We ran DFT-r2SCAN on Sc5Pd2Pt in I4/mcm and found that its Fermi-level density of states is 1.03 per eV per atom.

We ran BLYP on AuTeI in P21/c (remark: it relaxed far from the starting structure) and found that its formation enthalpy is -0.19 eV/atom.

We ran DFT-r2SCAN on Ag2Cr3TaS8 in P2221 and found that its elastic constant C44 is 35.1 GPa, its elastic constant C55 is 19.4 GPa and its elastic constant C66 is 29.7 GPa.

When Ba2CaBi2CuF14 in C2/c is calculated with r2SCAN shifted to the HSE06 gap, the refractive index (589 nm, 38° from c) is 1.57, the nb(589 nm) is 1.57 and the refractive index for 589 nm light polarised at an angle of 37° to the a-axis is 1.58.

We ran DFT-HSE06 on VTaNbIr in F-43m (remark: doubtful) and found that its Fermi-surface average of vF is 3.134 10⁵ m/s.

When Co2CrTe6 in R3 is calculated with DFT-r2SCAN, the principal component of the electric field gradient at the chromium site is 0.67 ×10²¹ V/m², the EFG asymmetry parameter η at the Cr site is 0.00, the magnitude of CQ(Cr) is 2.44 MHz and the maximum chromium nuclear quadrupole resonance (NQR) frequency is 1.22 MHz.

When Mg4HgS5 in Cmc21 is calculated with DFT-r2SCAN, the electronic part of the relative permittivity at the r²SCAN level is 4.36.

When YIn3S6 in P21/m (300 K) is calculated with DFT-r2SCAN, the a-axis lattice thermal conductivity of a single 100 nm grain is 1.1 W m⁻¹ K⁻¹, the intragrain lattice thermal conductivity along b for a grain size of 100 nm is 1.7 W m⁻¹ K⁻¹ and the grain-interior phonon thermal conductivity parallel to c at 100 nm grain size is 0.78 W m⁻¹ K⁻¹.

We ran r2SCAN shifted to the HSE06 gap on magnesium metaborate (MgB2O4) in Pbcn and found that its direct absorption onset at α = 1 μm⁻¹ is 7.47 eV, its calculated onset–gap separation (E_onset − E_gap) is 0.44 eV, its direct absorption onset at α = 10 μm⁻¹ is 8.48 eV, its absorption coefficient at 589 nm from direct transitions is 0.00 per μm and its photovoltaic efficiency limit of a 0.5 μm film from direct optical transitions is 0.0 %.

When PdAgSn6 in P-1 (at the lattice parameters of PdNiSn6) is calculated with DFT-HSE06, the calculated Eg is 0.00 eV.

We ran DFT-PBEsol on CsTlIn2Cl4 in P2/m (on the lattice of RbTlIn2Cl4) (remark: doubtful) and found that its electron effective mass m* is 0.40 m0.

When Ge3TeSe2 in P3m1 is calculated with GW (G0W0 from r2SCAN), the calculated direct band gap is 0.81 eV, the quasiparticle renormalization factor Z at the VBM is 0.77, the QP renormalization factor Z_CBM is 0.77, the calculated band gap with SOC is 0.59 eV and the calculated lowest direct bandgap including spin-orbit interaction is 0.78 eV.

When Cu2SiTe3 in Cc is calculated with DFT-HSE06, the V/N is 26.3 Å³/atom.

When Co2TeO6 in P42/mnm is calculated with r2SCAN+U, the theoretical density is 6.57 g/cm3 and the DFT+SOC formation energy is -1.170 eV/atom.

We ran DFT-PBEsol on a (010) film of Sc3In2Se6 (about 12 Å thick (on the ordered crystal's own axes), with Bi for the outermost In) and found that its density of states within about 0.2 eV of the Fermi energy is 0.308 states/eV per atom.

When NaLiCaI4 in Imma is calculated with r2SCAN+rVV10, the formation enthalpy is -1.59 eV/atom.